compound  symmetry  method  ordinary refractive index at 589 nm  real part of the refractive index for E ∥ c at 589 nm
Cs2KCd2Cl7  I4/mmm  r²SCAN+rVV10 shifted to the HSE06 gap  1.74  1.75